First-principles data

Calculations on Hf4AuGeN2 [P-6m2] with r2SCAN yield a resistivity × MFP, worst axis of 46.3 ×10⁻¹⁶ Ω m². Calculations on AsHf2Te2 [R-3m] with r²SCAN+rVV10 yield a resistivity × MFP, worst axis of 127 ×10⁻¹⁶ Ω m². Calculations on AlLa2Ni2 [Immm] with r2SCAN yield a resistivity × MFP, worst axis of 16.9 ×10⁻¹⁶ Ω m². With r2SCAN, we obtain for CoHf5Zn4 [P4/mmm] a resistivity × MFP, worst axis of 35.4 ×10⁻¹⁶ Ω m² and a degree of spin polarization of the current of 12 %. With r2SCAN, we obtain for GaOSc3 [P6_3/mmc] a resistivity × MFP, worst axis of 22.6 ×10⁻¹⁶ Ω m² and a degree of spin polarization of the current of 15 %. With r2SCAN, we obtain for LaPd4Sn2Sr [P-6m2] a resistivity × MFP, worst axis of 29.7 ×10⁻¹⁶ Ω m². Calculations on Hf2NNbTi [P4/mmm] with r2SCAN yield a resistivity × MFP, worst axis of 13.1 ×10⁻¹⁶ Ω m². With r2SCAN, we obtain for Ag5Al5BaLa [Pmmm] a resistivity × MFP, worst axis of 17.5 ×10⁻¹⁶ Ω m². Calculations on Al3FeTa2 [P6_3/mmc] with r2SCAN yield a resistivity × MFP, worst axis of 26.1 ×10⁻¹⁶ Ω m². With r²SCAN+rVV10, we obtain for Bi3Ca2Sn2 [C2/m] a resistivity × MFP, worst axis of 190 ×10⁻¹⁶ Ω m². With r2SCAN, we obtain for Ba2Pt3Ga [Pmm2] a resistivity × MFP, worst axis of 41.2 ×10⁻¹⁶ Ω m². With r2SCAN, we obtain for CaY2Cu2 [P4/mbm] a resistivity × MFP, worst axis of 23.6 ×10⁻¹⁶ Ω m². With r2SCAN, we obtain for Sc6TcTl2 [P-62m] a resistivity × MFP, worst axis of 57.2 ×10⁻¹⁶ Ω m² and a degree of spin polarization of the current of 4 %. With r2SCAN, we obtain for C2SiZr3 [P6_3/mmc] a resistivity × MFP, worst axis of 17.6 ×10⁻¹⁶ Ω m². Calculations on AlCu2Ga2Sr [Cmcm] with r2SCAN yield a resistivity × MFP, worst axis of 45.2 ×10⁻¹⁶ Ω m². With r2SCAN, we obtain for C3Co3Cr4Y2 [C2/c] a resistivity × MFP, worst axis of 38.2 ×10⁻¹⁶ Ω m² and a degree of spin polarization of the current of -40 %. Calculations on Co3IrP4Y2 [P-4m2] with r2SCAN yield a resistivity × MFP, worst axis of 31.8 ×10⁻¹⁶ Ω m². With r2SCAN, we obtain for Co8GaZr3 [P3m1] a resistivity × MFP, worst axis of 88.0 ×10⁻¹⁶ Ω m².